rev-vdW-DF2 gives a nanosheet of GeBiGaTe₄ in R3m, No. 160 (1 layer) (remark: doubtful) a work function φ of 4.9 eV.